TlAgZrTe₃ (P2₁/m) by r2SCAN+rVV10 → VBM-referenced center of mass of the occupied Zr 4d partial DOS -2.81 eV, 5s-projected electron count per Te site in the occupied bands 1.8, VBM-referenced center of mass of the occupied Te 5s partial DOS -11.26 eV, 5p-projected electron count per Te site in the occupied bands 4.5, VBM-referenced center of mass of the occupied Te 5p partial DOS -2.67 eV
RbInSn2Cl6 (C2/c) by r2SCAN+rVV10 → VBM-referenced center of mass of the occupied Sn 5s partial DOS -4.80 eV, 5p-projected electron count per Sn site in the occupied bands 1.5, 3p-projected electron count per Cl site in the occupied bands 5.5, VBM-referenced center of mass of the occupied Cl 3p partial DOS -2.61 eV
NaCdSbTe₃ (P2₁/m) by r2SCAN+rVV10 → VBM-referenced center of mass of the occupied Te 5s partial DOS -10.59 eV, 5p-projected electron count per Te site in the occupied bands 4.7, VBM-referenced center of mass of the occupied Te 5p partial DOS -1.98 eV
RbK₂PuBr₆ (P2₁/c) by r2SCAN+U → VBM-referenced center of mass of the occupied Pu 5f partial DOS -0.56 eV, 4p-projected electron count per Br site in the occupied bands 5.5, VBM-referenced center of mass of the occupied Br 4p partial DOS -1.92 eV
Rb3Sr2PaSe6 (C2/m) by r2SCAN+rVV10 → VBM-referenced center of mass of the occupied Se 4p partial DOS -1.01 eV
KNaCeSe₃ (P2₁/m) by r2SCAN+rVV10 → VBM-referenced center of mass of the occupied Se 4p partial DOS -1.23 eV
KCuPu2Te4 (Cmcm) by r2SCAN+rVV10 → VBM-referenced center of mass of the occupied Pu 5f partial DOS -0.97 eV, 5s-projected electron count per Te site in the occupied bands 1.6, VBM-referenced center of mass of the occupied Te 5s partial DOS -10.89 eV, 5p-projected electron count per Te site in the occupied bands 4.5, VBM-referenced center of mass of the occupied Te 5p partial DOS -2.48 eV
K₃AcBr₆ (P2₁/c) by r2SCAN+rVV10 → VBM-referenced center of mass of the occupied Br 4p partial DOS -0.71 eV
FrCuNpTe₃ (Cmcm) by r2SCAN+rVV10 → VBM-referenced center of mass of the occupied Te 5s partial DOS -10.41 eV, 5p-projected electron count per Te site in the occupied bands 4.6, VBM-referenced center of mass of the occupied Te 5p partial DOS -1.91 eV
Tl₂HgMnCl₆ (C2/m) by r2SCAN+U+rVV10 → VBM-referenced center of mass of the occupied Mn 3d partial DOS -3.19 eV, 3p-projected electron count per Cl site in the occupied bands 5.6, VBM-referenced center of mass of the occupied Cl 3p partial DOS -2.52 eV